First-principles data

monoclinic ThGe$_{2}$O$_{6}$ in C2/m / r2SCAN / total magnetization 0.00 μB per formula unit
hexagonal FePtNi$_{6}$ in P$\bar{6}$m2 / MVS / total magnetization 8.16 μB per formula unit
orthorhombic TaPt$_{2}$Cu in Pmmn / PBE / total magnetization 0.00 μB per formula unit
tetragonal ScTaO$_{4}$ in I4$_{1}$md / r2SCAN / total magnetization 0.00 μB per formula unit
tetragonal Ag$_{2}$CuSiS$_{4}$ in I$\bar{4}$ / r2SCAN / total magnetization 0.92 μB per formula unit
orthorhombic V$_{5}$O$_{12}$ in Pmmn / r2SCAN (remark: the magnetic order is undecided) / total magnetization 1.00 μB per formula unit
monoclinic VO$_{2}$ in P2$_{1}$/c / HSE06 / total magnetization 1.00 μB per formula unit
rhombohedral Ru$_{2}$Ir$_{2}$Co in R3m / r2SCAN (remark: another spin order may be lower) / total magnetization 2.12 μB per formula unit
tetragonal MgZrIn$_{2}$ in I4/mmm / r2SCAN / total magnetization 0.00 μB per formula unit
monoclinic ThGeF$_{8}$ in Cm / r2SCAN+rVV10 / total magnetization 0.00 μB per formula unit
monoclinic CoNi$_{5}$ in P2/m / HSE06 (remark: another spin order may be lower) / total magnetization 5.74 μB per formula unit
rhombohedral Ta$_{3}$C$_{2}$N in R$\bar{3}$m / r2SCAN / total magnetization 0.00 μB per formula unit
CuMn4GaSe8 in F-43m / r2SCAN / total magnetization 15.98 μB per formula unit
tetragonal Fe$_{5}$SiB$_{2}$ in I4/mcm / r2SCAN / total magnetization 11.3 μB per formula unit
tetragonal NaMg$_{2}$AlS$_{4}$ in I$\bar{4}$2m / r2SCAN / total magnetization 0.00 μB per formula unit
marcasite FeTe$_{2}$ / BEEF-vdW / total magnetization 0.00 μB per formula unit
LuBe2 in Fd-3m / r2SCAN / total magnetization 0.00 μB per formula unit
Pb2CoWO6 in C2/m / PBEsol+SOC (remark: other calculations of this phase find no net moment) / total magnetization 3.00 μB per formula unit
tetragonal Mg$_{2}$SnGeSb$_{4}$ in I$\bar{4}$ / HSE06 / total magnetization 0.00 μB per formula unit
trigonal Zn(OH)$_{2}$ in P$\bar{3}$m1 / r2SCAN+rVV10 / total magnetization 0.00 μB per formula unit
hexagonal SrCaCu$_{2}$P$_{2}$ in P6$_{3}$/mmc / HSE06 / total magnetization 0.00 μB per formula unit
MgZrAu4 in C2/m / r2SCAN / total magnetization 0.00 μB per formula unit
rhombohedral TiS$_{2}$ in R$\bar{3}$m / rev-vdW-DF2 / total magnetization 0.00 μB per formula unit
orthorhombic Tl$_{3}$(BH$_{4}$)Br$_{2}$ in Imm2 / r2SCAN+rVV10 / total magnetization 0.00 μB per formula unit